DFT results

CoAlSiB glass (atomic ratio Co:Al:Si:B = 60:19:7:14) was studied in r2SCAN (remark: a learned potential made the glass; this method failed its lab check), where its lattice component of the thermal conductivity at 300 K equals 0.84 W m-1 K-1.